Computed values

According to GGA-PBEsol, La3YO6 [Cm] has a unit cell volume of 305.5 Å³ and a number of formula units Z of 2. According to r²SCAN, Sr2ScGaO5 [Ima2] has a cell volume V of 510.1 Å³ and a number of atoms in the cell of 36.